First-principles data

Calculations on O vacancy in magnesite (MgCO3) [R-3c] with r2SCAN with HSE06 band edges yield an emission width at 300 K (electron capture at charge +1) of 1.11 eV. Calculations on titanium-site iron (Fe_{Ti}) in anatase titanium(IV) oxide with r2SCAN with HSE06 band edges (remark: further charges may be stable) yield an emission width at 300 K (electron capture at charge 0) of 0.70 eV. Calculations on Ge vacancy in beta-GeSe2 [P21/c] (site 4e at 0.17 0.15 0.28) with r2SCAN+rVV10 with HSE06 band edges (remark: further charges may be stable) yield an emission width at 300 K (hole capture at charge -2) of 0.39 eV. With r2SCAN+rVV10 with HSE06 band edges, we obtain for a germanium-on-cadmium antisite defect (Ge_{Cd}) in Cd2Ge2As3P [C2, #5] (remark: further charges may be stable) an emission width at 300 K (hole capture at charge +1) of 0.27 eV.